tetragonal ScPS (space group P4/nmm, #129), with the lattice vectors of ScAsS | PET-OMat-S (machine-learned potential) | minimum optical phonon frequency ω_min at the Γ point (imaginary modes negative) -268.0 cm⁻¹